First-principles data

Crystal, Space group, Method, Result
GeIrS4, C2/m, r2SCAN+rVV10, stiffness matrix element C46 -8.3 GPa
Pd5In7, I4mm, SevenNet-l3i5 (machine-learned potential), wavenumber of the lowest-lying optical phonon at the Brillouin zone centre (negative if imaginary) 40.07 cm-1